- GaAl3N4 (Cm): DFT (r2SCAN) lattice dilation term of the bandgap temperature coefficient at 300 K -0.09 meV/K, lattice expansion contribution to the zero-point renormalization of the band gap -69 meV, thermal expansion (TE) correction to the static-lattice bandgap at 300 K -79 meV
- Mo2S3Te (P3m1, #156): DFT (r2SCAN) phonon-induced slope of Eg(T) at 300 K without thermal expansion -0.15 meV/K, zero-point vibrational correction to the bandgap without lattice expansion -32 meV, constant-volume vibrational band-gap renormalisation at 300 K -61 meV